monoclinic TlMnInBr₄ (P2₁/m); r2SCAN+U+rVV10; m* of holes at 5° from the c-axis: 1.3 mₑ; hole mass along the b-axis: 2.0 mₑ; valence-band hole effective mass at an angle of 5° to the reciprocal axis a*: 3.0 mₑ
rhombohedral Na₃PdSc₃O₈ (R3̄m); DFT-r2SCAN; ab-plane hole mass: 1.6 mₑ; hole effective mass along c: 26 mₑ
triclinic C₃₄H₃₂N₄O₈Zn₂ (P1̄); r2SCAN+rVV10; hole effective mass at 3° from the a axis: 18 mₑ
K2Pu2HfSe6 (C2/m); r2SCAN+rVV10; hole effective mass along [100]: 28 mₑ
monoclinic C₁₆H₁₆FNO₃ (P2₁); r2SCAN+rVV10; effective hole mass 9° away from the [101̄] direction: 6.4 mₑ; hole mass along the b-axis: 13 mₑ
monoclinic Ba₃Al₂P₄ (C2/c); r2SCAN+rVV10; effective hole mass along a direction tilted 9° from the normal to the a–b plane: 0.24 mₑ; hole mass along the b-axis: 1.5 mₑ; hole effective mass at 9° from the a axis: 3.2 mₑ
trigonal GaSnTaO₆ (P3̄1c); DFT-r2SCAN; ab-plane hole mass: 9.8 mₑ; hole effective mass along c: 1.4 mₑ
hexagonal CaPtO₃ (P6₃22); DFT-r2SCAN; ab-plane hole mass: 13 mₑ; hole effective mass along c: 1.3 mₑ
CaGe3Se4 (Pm); r2SCAN+rVV10; hole effective mass at 15° from the a axis: 0.15 mₑ; hole mass along the b-axis: 0.25 mₑ; effective hole mass along a direction tilted 15° from the normal to the a–b plane: 0.29 mₑ
orthorhombic BaTeS₃ (Pnma); r2SCAN+rVV10; hole effective mass along c: 0.75 mₑ; hole mass along the b-axis: 1.1 mₑ; hole effective mass along [100]: 6.2 mₑ
monoclinic RaTeO₃ (P2₁/m); DFT-r2SCAN; hole effective mass at 3° from the a axis: 0.84 mₑ; effective hole mass along a direction tilted 3° from the normal to the a–b plane: 3.6 mₑ; hole mass along the b-axis: 5.9 mₑ
trigonal Na₂V₃O₇ (P3̄); r2SCAN+U; hole effective mass along c: 34 mₑ
trigonal CaIr₂As₂ (P3₂21); DFT-r2SCAN; ab-plane hole mass: 1.1 mₑ; hole effective mass along c: 0.66 mₑ
rhombohedral RbNaI₂ (R3̄m); r2SCAN+rVV10; ab-plane hole mass: 2.7 mₑ; hole effective mass along c: 2.7 mₑ
Na2FeF5 (C2/c); r2SCAN+U; hole effective mass at 2° from the a axis: 34 mₑ; hole mass along the b-axis: 46 mₑ
orthorhombic CsZnPdF₅ (Imma); DFT-r2SCAN; hole effective mass along [100]: 0.47 mₑ; hole effective mass along c: 7.8 mₑ; hole mass along the b-axis: 12 mₑ
(N2H6)(C2O2N8) (P-1); r2SCAN+rVV10; mh* (18° from b): 2.1 mₑ; m* of holes at 10° from the c-axis: 5.7 mₑ; valence-band hole effective mass at an angle of 3° to the reciprocal axis a*: 41 mₑ
tetragonal Ca₁₁(CN₂)₂N₆ (P4₂/mnm); DFT-r2SCAN; ab-plane hole mass: 33 mₑ; hole effective mass along c: 0.74 mₑ
orthorhombic BaGeO₂S (Cmcm); DFT-r2SCAN; hole mass along the b-axis: 1.4 mₑ; hole effective mass along c: 1.6 mₑ; hole effective mass along [100]: 1.7 mₑ
LiMn2Cr3O8 (R3m); r2SCAN+U; ab-plane hole mass: 2.4 mₑ; hole effective mass along c: 7.7 mₑ
tetragonal La₂Ag₂O₂TeSe (P4mm); DFT-r2SCAN; ab-plane hole mass: 0.43 mₑ; hole effective mass along c: 1.6 mₑ
monoclinic K₃Ca₂BiO₆ (C2/m); DFT-r2SCAN; hole effective mass at 2° from the a axis: 3.6 mₑ; hole mass along the b-axis: 4.7 mₑ; effective hole mass along a direction tilted 2° from the normal to the a–b plane: 8.2 mₑ
monoclinic C₁₆H₁₄CdN₄O₂Se₂ (P2₁/c); r2SCAN+rVV10; hole effective mass at 4° from the a axis: 4.4 mₑ; effective hole mass along a direction tilted 4° from the normal to the a–b plane: 14 mₑ; hole mass along the b-axis: 19 mₑ
Rb2PbUSe4 (P2/m); r2SCAN+rVV10; hole mass along the b-axis: 0.72 mₑ
trigonal SrBi₂O₆ (P3̄1m); DFT-r2SCAN; ab-plane hole mass: 9.5 mₑ; hole effective mass along c: 2.8 mₑ
triclinic BaFe₂Nb₄O₁₄ (P1̄); r2SCAN+U; hole effective mass at 6° from the a axis: 9.6 mₑ; m* of holes at 13° from the c-axis: 12 mₑ; hole effective mass mh* at 9° from the b* axis: 22 mₑ
Cs2GeCl5F (I4mm); r2SCAN+rVV10; ab-plane hole mass: 1.4 mₑ
monoclinic Ca₂CeHfP₄ (P2/m); DFT-r2SCAN; hole mass along the b-axis: 0.56 mₑ; hole effective mass at 8° from the a axis: 0.61 mₑ; effective hole mass along a direction tilted 8° from the normal to the a–b plane: 1.1 mₑ
BaHf(PO4)2 (P-3); DFT-r2SCAN; ab-plane hole mass: 5.4 mₑ; hole effective mass along c: 7.8 mₑ
monoclinic KYGe₂O₆ (C2/c); DFT-r2SCAN; effective hole mass 12° away from the [101̄] direction: 4.5 mₑ; hole mass along the b-axis: 5.5 mₑ; effective hole mass 22° away from the [101] direction: 10 mₑ
monoclinic Na₃Mg₂UTe₆ (C2/m); r2SCAN+rVV10; hole mass along the b-axis: 0.60 mₑ; hole effective mass at 9° from the a axis: 0.87 mₑ; effective hole mass along a direction tilted 9° from the normal to the a–b plane: 2.8 mₑ
monoclinic Cu₃Co(OH)₆Cl₂ (P2₁); r2SCAN+U; effective hole mass along a direction tilted 7° from the normal to the a–b plane: 7.5 mₑ; hole mass along the b-axis: 8.9 mₑ; hole effective mass at 7° from the a axis: 22 mₑ